Simulation summary

crystal; symmetry; functional; remark; net moment per formula unit [μB]
Mn2VS4; C2/m; r2SCAN meta-GGA; -; 11.00
L12 Ni3Pd; -; DFT (PBEsol); -; 2.43
ScCo3C; Pm-3m; DFT (PBEsol); -; 0.00
BaCu2GeSe4; P3121; r2SCAN meta-GGA; -; 0.00
Be2Si2C3; P-4m2; SCAN; -; 0.00
Li4GdSbO6; C2; r2SCAN meta-GGA; -; 7.00
B3 MgS; -; r2SCAN meta-GGA; -; 0.00
SiOS; I41/a; r2SCAN meta-GGA; -; 0.00
Na2CuF4; P21/c; r2SCAN meta-GGA; -; 1.00
Mn4Fe3Al; Immm; r2SCAN meta-GGA; -; 0.00
VSnTe4; P3m1; r2SCAN meta-GGA; another spin order may be lower; 1.60
Dy2Ge2O7; P21/c; r2SCAN meta-GGA; 4f moments left out; 0.00
MgGa2SiN4; I-42m; r2SCAN+rVV10; -; 0.00
Pb3SnO5; P21; r2SCAN+rVV10; -; 0.00
Si3B22C4; Cm; r2SCAN meta-GGA; -; 0.00
SrPb3GeSe5; R3m; r2SCAN+rVV10; -; 0.00